Computed values

Q: What does DFT (PBEsol) give for ZrV2Si6 (space group C222)?
A: The conventional cell volume is 249.8 Å³ and the number of formula units Z is 2.